| crystal | symmetry | theory | energy of formation [eV/atom] |
|---|---|---|---|
| RbTaH2Cl8 | No. 2 | r2SCAN+rVV10 | -1.45 |
| Na3Li(SO4)2·6H2O | No. 161 | BEEF-vdW | -1.34 |